Simulation summary

Ca₁₂Zn₆Al (space group No. 204) by r2SCAN meta-GGA -> density of states at the Fermi level 0.47 per eV per atom
CaNi4As2 (space group R-3m) by r2SCAN meta-GGA -> density of states at the Fermi level 0.64 per eV per atom
LaYRhZn (space group No. 216) by r2SCAN meta-GGA -> density of states at the Fermi level 0.57 per eV per atom
Ca₂TiIr₃Ge₄ (space group No. 115) by r2SCAN meta-GGA -> density of states at the Fermi level 0.57 per eV per atom